| formula | symmetry | functional | result |
|---|---|---|---|
| In0.3125Ga0.6875As0.9375Sb0.0625/Al0.875Ga0.125As0.625Sb0.375 on In0.625Ga0.375P(001) | - | HSE06 + SOC | electron barrier from the first layer into the second 0.540 eV; hole barrier from the first layer into the second 0.084 eV; calculated first layer's gap 0.749 eV; calculated second layer's gap 1.373 eV |
| trigonal CsAgPtBr6 | P312, trigonal | r2SCAN+rVV10 | volume 36.7 Å³/atom |
| Ti3Zn2Sn | Cmmm | DFT (r2SCAN) | plasma frequency 3.16 eV; rms Fermi velocity 5.20 ×10⁵ m/s; resistivity times mean free path 26.7 ×10⁻¹⁶ Ω m²; lowest plasma frequency 2.36 eV; highest plasma frequency 3.66 eV; resistivity times mean free path along best axis 20.0 ×10⁻¹⁶ Ω m² |
| trigonal Ca2PdAu3In2 | P3m1, trigonal | DFT (r2SCAN) | bulk modulus 78 GPa |
| monoclinic Pd2Pt3Ga2 | C2/m, monoclinic | DFT (r2SCAN) | interband ε2 (3 eV) 10; interband ε2 (5 eV) 6.6 |
| tetragonal LiSc2SnO | P4/mmm, tetragonal | DFT (r2SCAN) | absorption of a small sphere in water (400 to 700 nm) 14 μm²/μm³; absorption of a small sphere in water (700 to 1350 nm) 6.9 μm²/μm³ |
| orthorhombic BaSr2ZrO5 | Immm, orthorhombic | hybrid DFT (HSE06) | calculated band gap 4.57 eV |
| hexagonal Hf5Zr | P-62m, hexagonal | DFT (r2SCAN) | electrons outside the atoms per formula unit 0.03 |